First-principles data

crystal & space group & method & electrical resistivity at 300 K [μΩ-cm] \\
\hline
half-Heusler ZrNiBi & - & PBEsol + spin-orbit coupling & 55.0 \\
monoclinic Ni$_4$B$_3$ & - & PBEsol & 34.0 \\
RhCu & R$\bar{3}$m & r2SCAN & 9.9 \\